Calculated properties

At the r²SCAN level, RbC2O2 in C2/m shows a principal EFG component V_zz at the O site of -12.9 ×10²¹ V/m², a quadrupole asymmetry parameter for oxygen of 0.55, an O quadrupolar coupling constant C_Q (absolute value) of 7.97 MHz and a maximum oxygen nuclear quadrupole resonance (NQR) frequency of 2.27 MHz.

At the r²SCAN level, rhombohedral intermetallic BaPd₂Pt in R3̄m shows a principal EFG component V_zz at the Pd site of -8.76 ×10²¹ V/m², a Pd quadrupolar coupling constant C_Q (absolute value) of 140 MHz and a maximum palladium nuclear quadrupole resonance (NQR) frequency of 41.9 MHz.

At the r²SCAN level, trigonal calcium magnesium oxide Ca₂MgO₃ in P3̄m1 shows a principal EFG component V_zz at the Ca site of -1.38 ×10²¹ V/m², a quadrupole asymmetry parameter for calcium of 0.00, a Ca quadrupolar coupling constant C_Q (absolute value) of 1.36 MHz, a maximum calcium nuclear quadrupole resonance (NQR) frequency of 0.291 MHz, a principal EFG component V_zz at the Mg site of 0.68 ×10²¹ V/m² and a quadrupole asymmetry parameter for magnesium of 0.00.

According to r²SCAN, Fe2CoB2 in P4/mbm has a principal EFG component V_zz at the Fe site of 1.00 ×10²¹ V/m², a quadrupole asymmetry parameter for iron of 0.16, a principal EFG component V_zz at the Co site of 6.28 ×10²¹ V/m², a quadrupole asymmetry parameter for cobalt of 0.00, a Co quadrupolar coupling constant C_Q (absolute value) of 63.7 MHz and a maximum cobalt nuclear quadrupole resonance (NQR) frequency of 13.7 MHz.